{"compound": "K2Pa2Te5", "space_group": "Cmce", "method": "r2SCAN+rVV10", "total spin moment per formula unit [μB]": 2.00}
{"compound": "Li2Mg3Si2", "space_group": "#160", "method": "r²SCAN", "total spin moment per formula unit [μB]": 0.00}
{"compound": "Tl2Cu2SiSe4", "space_group": "#72", "method": "r2SCAN+rVV10", "total spin moment per formula unit [μB]": 0.00}
{"compound": "Co9CuPd2", "space_group": "#71", "method": "HSE", "remark": "doubtful: the cell isn't fully relaxed; another spin order may be lower", "total spin moment per formula unit [μB]": 18.79}